First-principles data

The (100) surface of CaCrO4 in I41/amd (ending in O over CaCrO2) was studied in r²SCAN, where its outward relaxation of surface O atoms relative to the slab center equals -0.02 Å.